DFT results

According to DFT (LDA), cubic potassium fluorosilicate (Fm-3m) has a unit cell volume of 449.0 Å³ and a number of formula units Z of 4.
According to rev-vdW-DF2, MoO3-II (P21/m) has a unit cell volume (Z = 2) of 102.1 Å³.
According to r²SCAN+rVV10, Cd2Sn2AsP3 (C2) has a unit cell volume of 413.6 Å³ and a number of atoms in the cell of 16.
At the DFT-r2SCAN level, Ga3Al2P2Sb3 (I-4m2) shows a unit cell volume of 506.9 Å³ and a number of formula units Z of 2.
According to DFT-r2SCAN, LuPtAs (P63/mmc) has a unit cell volume (12 atoms) of 232.0 Å³.
According to PBE+rVV10L, wurtzite GaN (P63mc) has a unit cell volume of 46.60 Å³ and a number of formula units Z of 2.
At the r²SCAN+rVV10 level, ScBr2Cl (C2/m) shows a unit cell volume (Z = 4) of 464.6 Å³.
According to DFT-PBEsol, Mg2Hg3SSe4 (R3m) has a unit cell volume (hexagonal axes) of 812.7 Å³, a number of atoms in the cell of 30 and a volume per atom of 27.09 Å³.